We ran LDA on a Co-for-Ir substitution in IrMg4Zn (I4/mcm, no. 140) (1 out of 8) and found that its density of states within about 0.4 eV of the Fermi level is 0.428 states/eV per atom.
We ran r2SCAN on AlMn2Zn (P4/mmm, no. 123) and found that its density of states within about 0.4 eV of the Fermi level is 0.545 states/eV per atom, its spin polarisation near the Fermi level is -41.33 %, its largest spin moment on one atom is 3.245 μB and its energy of mixing from MnAl and MnZn in the P4/mmm structure is 14.88 meV/atom.
When PdAu3In2 (C2/m) is calculated with r2SCAN+SOC, the density of states within about 0.4 eV of the Fermi level is 0.304 states/eV per atom.
We ran r2SCAN+D3(BJ)-ATM on Ta2W (P4/mmm) and found that its density of states within about 0.4 eV of the Fermi level is 0.893 states/eV per atom.